DFT results

r2SCAN+rVV10 predicts that the (511) surface of As2S5 (Fdd2) (remark: perhaps lowered by a distortion) has a specific surface energy of 0.01 J m⁻².